Computed values

Crystal & Space group & Theory & Result \\
\hline
monoclinic nickel silver antimonide (Ni$_{4}$AgSb) & C2/m & DFT-HSE06 & unit-cell volume 156.2 Å³; number of atoms in the cell 12; volume per atom 13.01 Å³ \\
tetragonal Cu$_{2}$MgGeTe$_{4}$ & I-42m & DFT-PBEsol & unit-cell volume (16 atoms) 445.6 Å³ \\
tetragonal hafnium nickel copper silicide (HfNiCuSi$_{2}$) & I-4m2 & DFT-HSE06 & unit-cell volume (10 atoms) 137.2 Å³ \\
ThCr2Si2-type BaPd$_{2}$As$_{2}$ & - & DFT-r2SCAN & unit-cell volume (10 atoms) 213.5 Å³; volume per atom 21.35 Å³ \\
CuN3 & I41/a & LAK & unit-cell volume (32 atoms) 437.8 Å³ \\
orthorhombic Fe$_{4}$Zn$_{3}$GaAl$_{4}$ intermetallic & Imm2 & DFT-r2SCAN & unit-cell volume 299.2 Å³; number of formula units Z 2 \\
rhombohedral Zn$_{2}$STe & R3m & SevenNet-l3i5 (machine-learned potential) & unit-cell volume (hexagonal axes) 299.5 Å³; number of formula units Z 3 \\
monoclinic sodium silver copper oxide (Na$_{3}$AgCu$_{4}$O$_{8}$) & C2/m & r2SCAN+U & unit-cell volume 368.0 Å³; number of atoms in the cell 32 \\
tetragonal NiPt$_{2}$Zn$_{3}$ intermetallic & P4/mmm & DFT-r2SCAN & unit-cell volume 79.80 Å³; number of atoms in the cell 6 \\
triclinic CaFe$_{4}$(PO$_{4}$)$_{4}$ & P-1 & r2SCAN+U & unit-cell volume (25 atoms) 339.0 Å³ \\
PtSbSe & P213 & DFT-PBE & unit-cell volume (Z = 4) 265.8 Å³ \\
Au5Sn4Sb & R-3m & DFT-r2SCAN & unit-cell volume (hexagonal axes) 691.2 Å³; number of formula units Z 3 \\